First-principles data

* UPS (P4/nmm, no. 129): r2SCAN unit cell volume (Z = 2) 120.1 Å³
* MnSc2O4 (Fd-3m): r2SCAN+U cell volume 691.0 Å³, number of atoms in the cell 56
* HgCd3Zn2Te2Se4 (P-4m2, no. 115): r2SCAN+rVV10 unit cell volume (12 atoms) 340.0 Å³
* CdIn2GeN4 (Pnma, no. 62): r2SCAN unit cell volume (Z = 4) 465.9 Å³
* PtAgCuAl (Pmmm, no. 47): PET-OMat-S (machine-learned potential) unit cell volume (Z = 1) 58.99 Å³
* CoPt8 (I4/mmm, no. 139): r2SCAN conventional cell volume 269.0 Å³, number of formula units Z 2
* PbSn (Pmma, no. 51): TPSS unit cell volume (Z = 2) 157.9 Å³
* NbSn2S4Se2 (P3m1, no. 156): PBE+D3(BJ) conventional cell volume 198.2 Å³, number of formula units Z 1
* L10 PtZn: r2SCAN cell volume (Z = 1) 28.30 Å³
* NaBa2O (Cmme, no. 67): r2SCAN unit-cell volume 726.7 Å³, number of formula units Z 4
* Pb2FeTaO6 (Pmm2): r2SCAN (remark: not the ground state) unit cell volume (Z = 1) 131.6 Å³
* Ce2YLuO6 (P3m1): SevenNet-0 (machine-learned potential) cell volume V (10 atoms) 144.0 Å³
* B2 RhAl (Pm-3m): revPBE cell volume (2 atoms) 27.40 Å³, volume per atom 13.70 Å³
* R8 Si (R-3, no. 148): PBEsol cell volume (hexagonal axes, 24 atoms) 425.7 Å³
* CsTlCuAgBr3Cl (P1, no. 1): r2SCAN unit cell volume 277.9 Å³, number of atoms in the cell 8
* CsRbLi4Br6 (C2/m, no. 12): PET-OMAD-S (machine-learned potential) volume of the conventional unit cell 658.8 Å³, number of formula units Z 2
* Tl4SnSe8 (R3m, no. 160): PET-OMAD-S+D3(BJ) (machine-learned potential) cell volume (hexagonal axes, Z = 3) 1058 Å³
* Fe3CrO6 (R32): r2SCAN+U unit cell volume (hexagonal axes) 603.0 Å³, number of atoms in the cell 60
* fluorite-type LaH2 (Fm-3m, no. 225): LAK cell volume V (12 atoms) 188.8 Å³, volume per atom 15.73 Å³
* Li4PCl (R-3m, no. 166): MACE-MPA-0 (machine-learned potential) unit-cell volume (hexagonal axes) 346.6 Å³, number of atoms in the cell 18
* Pr3BiO4Br4 (P4mm): r2SCAN unit cell volume 262.1 Å³, number of atoms in the cell 12
* W2Re2S3Se5 (P3m1, no. 156): vdW-DF-cx cell volume V (12 atoms) 230.0 Å³, volume per atom 19.16 Å³
* AuPdZn2 (Fm-3m, no. 225): r2SCAN unit-cell volume 235.5 Å³, number of atoms in the cell 16, volume per atom 14.72 Å³
* Ca2AuRuO6 (Imma, no. 74): LAK conventional cell volume (40 atoms) 536.4 Å³